DFT results

Compound; Space group; Method; Result
K₄ThSe₄; C2/m; SevenNet-l3i5+D3(BJ) (machine-learned potential); "conventional cell volume 636.8 Å³; number of formula units Z 2; volume per atom 35.38 Å³"
NiCrTiS₄; Imma; r²SCAN; unit-cell volume (28 atoms) 479.4 Å³